## YAgGa2 (Cmcm)
r2SCAN results
energy above hull: 62 meV/atom
cohesive energy: 3.69 eV/atom
states at Fermi level: 0.36 per eV per atom
unenhanced Sommerfeld coefficient: 3.40 mJ/(mol K²)
density: 7.22 g/cm³

## rhombohedral GdAuAl4Ge2 (R-3m)
r2SCAN results
energy above hull: 0.0 meV/atom
cohesive energy: 4.20 eV/atom
states at Fermi level: 0.19 per eV per atom
unenhanced Sommerfeld coefficient: 3.60 mJ/(mol K²)
density: 6.33 g/cm³
formation energy with spin-orbit coupling: -0.524 eV/atom

## Ca8Rh3Pt2 (Cmmm)
r2SCAN results
energy above hull: 79 meV/atom
cohesive energy: 3.92 eV/atom
states at Fermi level: 0.60 per eV per atom
unenhanced Sommerfeld coefficient: 18.3 mJ/(mol K²)
density: 5.17 g/cm³
formation energy with spin-orbit coupling: -0.486 eV/atom

## monoclinic V2Mn2Ga (Pm)
r2SCAN results
energy above hull: 29 meV/atom
cohesive energy: 3.99 eV/atom
states at Fermi level: 0.17 per eV per atom
unenhanced Sommerfeld coefficient: 2.00 mJ/(mol K²)
density: 6.89 g/cm³

## Ca5Mg2Ni2 (Cmce)
r2SCAN results
energy above hull: 106 meV/atom
cohesive energy: 2.57 eV/atom
states at Fermi level: 0.56 per eV per atom
unenhanced Sommerfeld coefficient: 11.88 mJ/(mol K²)
density: 2.39 g/cm³

## monoclinic Y4Co2InGe4 (C2/m)
r2SCAN results
energy above hull: 0.0 meV/atom
cohesive energy: 4.76 eV/atom
states at Fermi level: 0.31 per eV per atom
unenhanced Sommerfeld coefficient: 7.9 mJ/(mol K²)
density: 6.67 g/cm³

## cubic NbVMoFe (F-43m)
r2SCAN results
energy above hull: 118 meV/atom
cohesive energy: 5.36 eV/atom
states at Fermi level: 0.58 per eV per atom
unenhanced Sommerfeld coefficient: 5.48 mJ/(mol K²)
density: 8.33 g/cm³

## orthorhombic Ir3PtCu2B3 (Amm2)
r2SCAN results
energy above hull: 50 meV/atom
cohesive energy: 6.12 eV/atom
states at Fermi level: 0.23 per eV per atom
unenhanced Sommerfeld coefficient: 4.86 mJ/(mol K²)
density: 15.09 g/cm³
formation energy with spin-orbit coupling: -0.169 eV/atom

## CaPdTe (P-6m2)
r2SCAN results
energy above hull: 105 meV/atom
cohesive energy: 4.00 eV/atom
states at Fermi level: 0.20 per eV per atom
unenhanced Sommerfeld coefficient: 1.38 mJ/(mol K²)
density: 6.19 g/cm³
formation energy with spin-orbit coupling: -1.168 eV/atom

## orthorhombic BaSrSi2 (Amm2)
r2SCAN results
energy above hull: 12 meV/atom
cohesive energy: 3.82 eV/atom
states at Fermi level: 0.27 per eV per atom
unenhanced Sommerfeld coefficient: 2.56 mJ/(mol K²)
density: 3.91 g/cm³

## ZrMo3Fe8 (P3m1)
r2SCAN results
energy above hull: 136 meV/atom
cohesive energy: 4.91 eV/atom
states at Fermi level: 0.63 per eV per atom
unenhanced Sommerfeld coefficient: 17.9 mJ/(mol K²)
density: 8.44 g/cm³

## tetragonal La5Ga2Si (I4/mcm)
r2SCAN results
energy above hull: 17 meV/atom
cohesive energy: 4.33 eV/atom
states at Fermi level: 0.82 per eV per atom
unenhanced Sommerfeld coefficient: 15.44 mJ/(mol K²)
density: 6.12 g/cm³

## tetragonal MnNi5Si (P4/mmm)
r2SCAN results
energy above hull: 119 meV/atom
cohesive energy: 4.68 eV/atom
states at Fermi level: 0.77 per eV per atom
unenhanced Sommerfeld coefficient: 12.67 mJ/(mol K²)
density: 7.73 g/cm³

## Ta3Mn8In (P3m1)
r2SCAN results
energy above hull: 37 meV/atom
cohesive energy: 4.38 eV/atom
states at Fermi level: 0.67 per eV per atom
unenhanced Sommerfeld coefficient: 18.8 mJ/(mol K²)
density: 10.59 g/cm³
formation energy with spin-orbit coupling: -0.043 eV/atom

## tetragonal ScNiCu2 (I4/mmm)
r2SCAN results
energy above hull: 58 meV/atom
cohesive energy: 4.37 eV/atom
states at Fermi level: 0.43 per eV per atom
unenhanced Sommerfeld coefficient: 4.04 mJ/(mol K²)
density: 7.25 g/cm³

## tetragonal VRh6Pd (P4/mmm)
r2SCAN results
energy above hull: 27 meV/atom
cohesive energy: 5.37 eV/atom
states at Fermi level: 0.95 per eV per atom
unenhanced Sommerfeld coefficient: 17.92 mJ/(mol K²)
density: 11.72 g/cm³

## hexagonal TiFeSi (P-62m)
r2SCAN results
energy above hull: 0.0 meV/atom
cohesive energy: 5.32 eV/atom
states at Fermi level: 0.45 per eV per atom
unenhanced Sommerfeld coefficient: 3.18 mJ/(mol K²)
density: 5.53 g/cm³
experimental value: TiFeSi (ordered Fe2P-type superstructure, orthorhombic, Ima2): density 5.51 g/cm³ (X-ray density)

## tetragonal MgNi7B3 (I4_1/amd)
r2SCAN results
energy above hull: 0.0 meV/atom
cohesive energy: 5.13 eV/atom
states at Fermi level: 0.51 per eV per atom
unenhanced Sommerfeld coefficient: 13.3 mJ/(mol K²)
density: 7.38 g/cm³

## Y4Rh3 (R-3m)
r2SCAN results
energy above hull: 12 meV/atom
cohesive energy: 5.47 eV/atom
states at Fermi level: 0.46 per eV per atom
unenhanced Sommerfeld coefficient: 7.63 mJ/(mol K²)
density: 7.00 g/cm³

## HfTaMoRh (F-43m)
r2SCAN results
energy above hull: 85 meV/atom
cohesive energy: 6.83 eV/atom
states at Fermi level: 0.38 per eV per atom
unenhanced Sommerfeld coefficient: 3.60 mJ/(mol K²)
density: 13.84 g/cm³
formation energy with spin-orbit coupling: -0.494 eV/atom

## hexagonal BaAgZn (P-6m2)
r2SCAN results
energy above hull: 20 meV/atom
cohesive energy: 2.37 eV/atom
states at Fermi level: 0.68 per eV per atom
unenhanced Sommerfeld coefficient: 4.77 mJ/(mol K²)
density: 5.93 g/cm³

## Zr4AuGa3 (Pmm2)
r2SCAN results
energy above hull: 47 meV/atom
cohesive energy: 4.98 eV/atom
states at Fermi level: 0.79 per eV per atom
unenhanced Sommerfeld coefficient: 14.88 mJ/(mol K²)
density: 8.14 g/cm³
formation energy with spin-orbit coupling: -0.664 eV/atom

## Y2Cr4Al3C3 (C2/c)
r2SCAN results
energy above hull: 0.0 meV/atom
cohesive energy: 5.00 eV/atom
states at Fermi level: 0.40 per eV per atom
unenhanced Sommerfeld coefficient: 11.3 mJ/(mol K²)
density: 5.04 g/cm³

## hexagonal YCo3Al2 (P6/mmm)
r2SCAN results
energy above hull: 50 meV/atom
cohesive energy: 4.60 eV/atom
states at Fermi level: 0.53 per eV per atom
unenhanced Sommerfeld coefficient: 7.44 mJ/(mol K²)
density: 5.94 g/cm³